Computed values

Q: What does r²SCAN give for V2InN [P63/mmc]?
A: The conventional cell volume is 109.0 Å³, the number of formula units Z is 2 and the volume per atom is 13.62 Å³.

Task: estimate the PBEsol result for wurtzite CdS.
Answer: unit cell volume 99.30 Å³ and number of atoms in the cell 4

Task: estimate the r2SCAN+rVV10 result for Na2AgSbBr6 [C2/m].
Answer: unit-cell volume 577.0 Å³, number of formula units Z 2 and volume per atom 28.85 Å³

Task: estimate the r2SCAN+rVV10 result for SrSn<sub>3</sub>Se<sub>4</sub> [Pm-3m].
Answer: unit cell volume (Z = 1) 222.1 Å³

Q: What does r²SCAN give for Zr<sub>6</sub>C<sub>5</sub> [C2/m]?
A: The volume of the conventional unit cell is 315.7 Å³ and the number of atoms in the cell is 22.

Q: What does PBE give for PbCaZr2O6 [I-42m]?
A: The volume of the conventional unit cell (20 atoms) is 276.1 Å³ and the volume per atom is 13.81 Å³.

Q: What does SevenNet-0 (machine-learned potential) give for CrSi2-type WAl2 [P6222]?
A: The unit cell volume is 139.3 Å³, the number of atoms in the cell is 9 and the volume per atom is 15.48 Å³.

Task: estimate the r²SCAN result for Y2ScCu [P4mm].
Answer: cell volume (4 atoms) 99.99 Å³

Q: What does PBEsol give for Heusler Ni<sub>2</sub>TaAl?
A: The volume of the unit cell is 207.5 Å³ and the number of atoms in the cell is 16.

Q: What does r2SCAN+D3(BJ) give for YCl [C2/m]?
A: The unit cell volume is 224.5 Å³ and the number of atoms in the cell is 8.

Task: estimate the PBEsol result for Au<sub>2</sub>AgIn [I4/mmm].
Answer: cell volume V (Z = 2) 142.7 Å³

Task: estimate the SevenNet-0 (machine-learned potential) result for Y4HfTiIr2Si4 [I-42m].
Answer: unit cell volume (24 atoms) 477.7 Å³ and volume per atom 19.90 Å³

Q: What does LDA give for Sc4SSeTe4 [Pm]?
A: The conventional cell volume (10 atoms) is 258.7 Å³.

Q: What does r²SCAN give for Ti<sub>8</sub>Si [P6/mmm]?
A: The unit cell volume (18 atoms) is 291.8 Å³ and the volume per atom is 16.21 Å³.

Task: estimate the PET-MAD-S 1.6 (machine-learned potential) result for Ru2B3 [P63/mmc].
Answer: cell volume 93.83 Å³ and number of atoms in the cell 10

Q: What does r2SCAN+rVV10 give for bcc Ta?
A: The unit cell volume is 35.76 Å³ and the number of atoms in the cell is 2.

Task: estimate the optPBE-vdW result for ZrPd<sub>3</sub> [Pm-3m].
Answer: unit-cell volume (Z = 1) 65.87 Å³

Q: What does r²SCAN give for CaMgBeP<sub>2</sub> [P3m1]?
A: The conventional cell volume (5 atoms) is 94.90 Å³ and the volume per atom is 18.98 Å³.

Task: estimate the r²SCAN result for Cu2MnTe3 [Fdd2].
Answer: conventional cell volume (Z = 16) 2566 Å³

Task: estimate the SevenNet-0+D3(BJ) (machine-learned potential) result for Pb<sub>2</sub>OFBr [Cmme].
Answer: unit cell volume 435.2 Å³ and number of atoms in the cell 20

Q: What does PET-OMat-S (machine-learned potential) give for BaSr<sub>2</sub>NiO<sub>4</sub> [C2/c]?
A: The conventional cell volume (Z = 4) is 547.1 Å³ and the volume per atom is 17.10 Å³.

Task: estimate the PBE result for Cs<sub>2</sub>PtBr<sub>2</sub>Cl<sub>4</sub> [I4/mmm].
Answer: volume of the unit cell (Z = 2) 621.2 Å³

Task: estimate the r²SCAN result for RuCoNi [C2/m].
Answer: unit cell volume (Z = 4) 141.6 Å³

Q: What does r2SCAN+rVV10 give for Bi<sub>2</sub>SO<sub>5</sub> [P-1]?
A: The unit cell volume is 883.8 Å³ and the number of atoms in the cell is 64.